Calculations on Sr2Pb2DyCu3O8 in P4/mmm, #123 with r2SCAN+U yield a largest spin moment within a sphere without 4f moments of 0.59 μB.

With r2SCAN meta-GGA, we obtain for Tb2Mn12P7 in P-6, #174 a largest spin moment within a sphere without 4f moments of 3.74 μB.